First-principles data

Within DFT-PBEsol, tetragonal CoHgPb$_{4}$ [I422] (remark: another spin order may be lower) is found to have a net moment per formula unit of 1.04 μB.
monoclinic Co$_{2}$Nb$_{2}$O$_{7}$ [C2/c] was studied in PBE+U, where its total magnetic moment equals 0.00 μB/formula unit.
orthorhombic ZrTa$_{3}$C [Pnma] was studied in DFT (r2SCAN), where its total spin moment equals 0.00 μB/formula unit.
Within hybrid DFT (HSE06), trigonal Bi$_{4}$MgTe$_{7}$ [P-3m1] is found to have a total spin moment per formula unit of 0.00 μB.